[the Bethe-Salpeter equation (on r2SCAN's bands)] Br1 S3 (P-1): E_b^BSE (lowest singlet exciton) = 0.953 eV, energy separation from S_1 to the first bright excitonic state = 630 meV, total oscillator strength per unit volume of the lowest-energy bright exciton = 0.72 per nm³, first bright exciton's oscillator strength in its most strongly absorbed polarisation = 2.1 per nm³, energy of the lowest singlet exciton relative to the lowest triplet = 620.7 meV
[r2SCAN+rVV10] Br2 Mg2 S2 Zn1 (P3m1): mass density = 3.67 g/cm^3, ΔE vs. competing phases = 114 meV per atom, cohesive energy (E_coh) = 3.44 eV/atom
[DFT-LDA] Ni1 Pd1 Si2 (P2_1/m), (010) surface, t_film = 6.7 Å: density of electronic states g(E) within roughly 0.2 eV on either side of the Fermi level = 0.398 states/eV per atom
[PBE0] As1 Ga2 N1 (P-4m2) (remark: doubtful: the k-mesh, or the interpolation on it, may be too coarse): theoretical electronic band gap = 0.5 eV
[GGA-PBEsol] Al1 Sb1: m_e* = 0.33 m_e; vs experimental value: electron mass 0.3 m_e (approximate)
[r²SCAN] Li2BeGeO4 (Pc): net magnetic moment μ = 0.0 μB per atom
[PBE+D3(BJ)] ordered Sb2S1.5Te1.5 (Cm), two-dimensional (2D) nanosheet, number of layers: 1: energy of cleavage = 0.4 J m-2
[r²SCAN] Co1 Pt1 V1 (Imm2): mass density = 12.90 g/cm^3, cohesive energy (E_coh) = 5.34 eV/atom, total DOS at the Fermi energy = 0.87 per eV per atom